First-principles data

1. ZnC5 (space group P-3m1, no. 164): r²SCAN+rVV10 unit cell volume 120.6 Å³, number of formula units Z 2
2. MoRu2 (space group C2/m, no. 12): r2SCAN unit cell volume (Z = 4) 170.4 Å³
3. SrZrO3 (space group R3c, no. 161): MACE-MPA-0+D3(BJ) (machine-learned potential) unit cell volume (hexagonal axes, 30 atoms) 426.1 Å³
4. Cr3NiP4O16 (space group Pm, no. 6): PBE+U unit cell volume 272.2 Å³, number of formula units Z 1
5. Ir3PdSn4 (space group P2/m, no. 10): r2SCAN unit cell volume (Z = 1) 156.9 Å³, volume per atom 19.61 Å³
6. wurtzite InSb (space group P6_3mc, no. 186): r2SCAN unit cell volume 140.9 Å³, number of atoms in the cell 4
7. Ga2AlN2Sb (space group Cm, no. 8): PBEsol unit cell volume 183.7 Å³, number of formula units Z 2
8. Nb6Pt7 (space group R-3m, no. 166): PET-OMat-S (machine-learned potential) unit cell volume (hexagonal axes) 662.8 Å³, number of formula units Z 3
9. Ba2SrSeO6 (space group Fm-3m): r2SCAN unit cell volume (40 atoms) 588.4 Å³, volume per atom 14.71 Å³
10. Cu: EAM (force field) unit cell volume 47.24 Å³, number of atoms in the cell 4, volume per atom 11.81 Å³
11. HfCuIn (space group Immm, no. 71): PBEsol unit cell volume (12 atoms) 214.4 Å³
12. Ti4Nb4Mo3 (space group C2/m, no. 12): r2SCAN unit cell volume 371.6 Å³, number of formula units Z 2